DFT results

Compound; Space group; Method; Remark; Adsorption energy ΔE_ads of CH4 dissociated into neighboring fragments, calculated with r2SCAN [eV]
Hf4Ru7As6(111); Im-3m, No. 229; DFT (r2SCAN); on the Hf4Ru6As3 side of (111), next to Hf and Ru; -0.20